{"formula": "Ba2ZnS3", "sg": "Pnma", "xc": "HSE06", "magnetic moment [μB/atom]": 0.00}